DFT results

In$_{2}$Ga$_{2}$AlSb$_{5}$ (space group Imm2) / SevenNet-l3i5 (machine-learned potential) / unit cell volume: 648.4 Å³ / number of formula units Z: 2
AuAs$_{2}$ (space group Pa$\bar{3}$) / r²SCAN / unit cell volume (12 atoms): 244.6 Å³ / volume per atom: 20.38 Å³
CoLa2PbSrTe2O12 (space group R3, No. 146) / MACE-MPA-0 (machine-learned potential) / unit cell volume (hexagonal axes): 779.6 Å³ / number of formula units Z: 3
Li$_{2}$PdH$_{2}$ (space group I4/mmm) / r²SCAN / unit cell volume: 98.10 Å³ / number of formula units Z: 2
CuAlSn$_{2}$P$_{4}$ (space group I$\bar{4}$) / r²SCAN / unit cell volume: 352.5 Å³ / number of formula units Z: 2
Rb$_{2}$KCu$_{3}$As$_{2}$ (space group R$\bar{3}$m) / HSE06 / unit cell volume (hexagonal axes): 654.2 Å³ / number of formula units Z: 3 / volume per atom: 27.26 Å³
Sr$_{2}$CdAg$_{4}$Ga$_{3}$ (space group P$\bar{4}$m2) / PET-OMat-S (machine-learned potential) / unit cell volume: 233.2 Å³ / number of atoms in the cell: 10 / volume per atom: 23.32 Å³
In$_{4}$P$_{3}$Sb (space group R3m) / PET-MAD-S 1.6 (machine-learned potential) / unit cell volume (hexagonal axes): 667.4 Å³ / number of formula units Z: 3
Ta$_{4}$Co$_{5}$IrAl$_{6}$ (space group Fmm2) / PBEsol / unit cell volume: 877.7 Å³ / number of atoms in the cell: 64 / volume per atom: 13.71 Å³
ThNpO$_{4}$ (space group P4/mmm) / r2SCAN+U / unit cell volume (6 atoms): 84.18 Å³ / volume per atom: 14.03 Å³
ordered Ge$_{0.875}$Si$_{0.125}$ (space group Cm) / PBEsol / unit cell volume (16 atoms): 358.6 Å³ / volume per atom: 22.41 Å³
NbSTe (space group P63mc) / PBE+D3(BJ) / unit cell volume: 133.0 Å³ / number of atoms in the cell: 6 / volume per atom: 22.16 Å³
VBeSi$_{4}$ (space group I4/mcm) / r²SCAN / unit cell volume: 333.6 Å³ / number of atoms in the cell: 24
Au$_{4}$PbSnP$_{4}$ (space group Amm2) / r²SCAN / unit cell volume: 418.2 Å³ / number of formula units Z: 2
HgCdSeTe (space group R3m) / Stillinger-Weber (force field) / unit cell volume (hexagonal axes): 368.0 Å³ / number of formula units Z: 3
strontium manganese pyrophosphate (SrMnP$_{2}$O$_{7}$) (space group P2$_{1}$/c) / r2SCAN+U / unit cell volume (Z = 4): 579.9 Å³
CaLa$_{2}$N (space group R3m) / r2SCAN+rVV10 / unit cell volume (hexagonal axes): 358.6 Å³ / number of formula units Z: 3 / volume per atom: 29.88 Å³
Re$_{3}$PtS$_{4}$Te$_{4}$ (space group R3m) / PBEsol / unit cell volume (hexagonal axes, 36 atoms): 818.5 Å³
Hf2Zr2CuAu (space group P4/mmm) / r²SCAN / unit cell volume (6 atoms): 118.9 Å³
HfRu$_{5}$N$_{6}$ (space group P$\bar{6}$m2) / MACE-MPA-0 (machine-learned potential) (remark: doubtful: it relaxed to a cell whose proportions differ from the given one's by over 8%) / unit cell volume (12 atoms): 153.5 Å³
MgNb$_{2}$Ni$_{3}$ (space group P4/mmm) / PBEsol / unit cell volume: 82.26 Å³ / number of formula units Z: 1 / volume per atom: 13.71 Å³
cubic perovskite potassium magnesium fluoride (space group Pm$\bar{3}$m) / PBE / unit cell volume: 66.23 Å³ / number of atoms in the cell: 5 / volume per atom: 13.25 Å³
Ca$_{3}$Pb (space group Pm$\bar{3}$m) / PBE / unit cell volume: 131.1 Å³ / number of formula units Z: 1
WTi$_{3}$C$_{4}$ (space group P$\bar{6}$m2) / PET-OMAD-S (machine-learned potential) / unit cell volume: 83.32 Å³ / number of formula units Z: 1